ZrRu2 (P63/mmc) was studied in DFT-r2SCAN, where its superconducting energy gap equals 1.2 meV, its spread in the pairing gap Δ equals 54 %, its London magnetic penetration depth equals 94 nm, its coherence length equals 22 nm, its electronic specific heat coefficient γ including electron-phonon enhancement equals 12 mJ/(K² mol of formula units) and its sum of the spin-up and spin-down DOS at the Fermi energy equals 0.93 per eV per atom.